Simulation summary

CaV4O8 (space group #12) by r2SCAN+U => bulk over shear modulus 1.95, longitudinal sound speed 6.29 km/s, transverse sound speed 3.47 km/s, mean sound speed 3.87 km/s, Debye temperature 494 K, minimum lattice thermal conductivity 1.4 W/(m K)